{"formula": "KP3O8", "sg": "C2/m", "xc": "hybrid DFT (HSE06)", "unit-cell volume [Å³]": 300.6, "number of atoms in the cell": 24}
{"formula": "RuZn2Pd", "sg": "Cmmm", "xc": "DFT (r2SCAN)", "unit-cell volume [Å³]": 108.9, "number of atoms in the cell": 8}
{"formula": "2H-LiNbS2", "sg": "P63/mmc", "xc": "CHGNet 0.3.0 (machine-learned potential)", "unit-cell volume (8 atoms) [Å³]": 127.0}
{"formula": "Pb2SnTiO6", "sg": "Pmm2", "xc": "DFT (PBE)", "cell volume [Å³]": 148.9, "number of atoms in the cell": 10, "volume per atom [Å³]": 14.89}
{"formula": "Ag10P2S8ICl3", "sg": "Cm", "xc": "DFT (PBEsol)", "conventional cell volume [Å³]": 1011, "number of formula units Z": 2}
{"formula": "Ce3EuErN5", "sg": "R3m", "xc": "DFT (r2SCAN)", "unit cell volume (hexagonal axes, 30 atoms) [Å³]": 476.4}
{"formula": "CsMg4As3", "sg": "P4/mmm", "xc": "SCAN+rVV10", "volume of the unit cell (Z = 1) [Å³]": 212.1}
{"formula": "MgGa2N2", "sg": "P63/mmc", "xc": "DFT (r2SCAN)", "cell volume [Å³]": 115.9, "number of atoms in the cell": 10, "volume per atom [Å³]": 11.59}
{"formula": "Ti4Cu8In3Al", "sg": "Pm-3m", "xc": "DFT (r2SCAN)", "cell volume [Å³]": 232.3, "number of formula units Z": 1, "volume per atom [Å³]": 14.52}
{"formula": "TaMoN2", "sg": "P-6m2", "xc": "DFT (r2SCAN)", "unit cell volume (4 atoms) [Å³]": 41.80, "volume per atom [Å³]": 10.45}
{"formula": "molybdenum disulphide (MoS2)", "sg": "R3m", "xc": "DFT (PBE)", "volume of the conventional unit cell (hexagonal axes) [Å³]": 195.8, "number of atoms in the cell": 9, "volume per atom [Å³]": 21.75}
{"formula": "NbNiCuAl", "sg": "P-6m2", "xc": "vdW-DF3-opt1", "unit-cell volume [Å³]": 109.3, "number of atoms in the cell": 8, "volume per atom [Å³]": 13.66}
{"formula": "Mg3MnPd6", "sg": "P21/m", "xc": "DFT (r2SCAN)", "volume of the conventional unit cell (20 atoms) [Å³]": 307.2}
{"formula": "Sr3Ti2ZrO9", "sg": "P-3m1", "xc": "hybrid DFT (HSE06)", "volume of the unit cell [Å³]": 188.3, "number of formula units Z": 1}
{"formula": "α-boron suboxide", "xc": "revTPSS", "cell volume (hexagonal axes, Z = 6) [Å³]": 306.6}
{"formula": "KMnF5", "sg": "Immm", "xc": "r²SCAN+U", "volume of the conventional unit cell (14 atoms) [Å³]": 203.7}
{"formula": "NbMoS4", "sg": "P-6m2", "xc": "rVV10", "unit cell volume (6 atoms) [Å³]": 114.1}
{"formula": "MoFe2Pt3", "sg": "P4/mmm", "xc": "MACE-MPA-0 (machine-learned potential)", "volume of the conventional unit cell (Z = 1) [Å³]": 87.14}
{"formula": "Cs2SnSe3", "sg": "C2/m", "xc": "r²SCAN+rVV10", "volume of the conventional unit cell [Å³]": 945.4, "number of atoms in the cell": 24}
{"formula": "GeSi7", "sg": "Cm", "xc": "SevenNet-l3i5 (machine-learned potential)", "cell volume V [Å³]": 332.9, "number of formula units Z": 2}
{"formula": "Pt5GeSi3", "sg": "Amm2", "xc": "DFT (r2SCAN)", "unit cell volume [Å³]": 281.4, "number of atoms in the cell": 18}
{"formula": "YZnCuSi2", "sg": "I-4m2", "xc": "MS2", "volume of the conventional unit cell (Z = 2) [Å³]": 161.2, "volume per atom [Å³]": 16.12}
{"formula": "MgZnO2", "sg": "P4/mmm", "xc": "DFT (PBE)", "cell volume V [Å³]": 40.36, "number of atoms in the cell": 4}
{"formula": "Mg2RhAu", "sg": "Fm-3m", "xc": "PET-OMAD-S (machine-learned potential)", "cell volume V [Å³]": 249.4, "number of formula units Z": 4, "volume per atom [Å³]": 15.59}